First-principles data

revPBE run on hexagonal lanthanum tribromide [#176] finished: cell volume (8 atoms) = 275.8 Å³, volume per atom = 34.47 Å³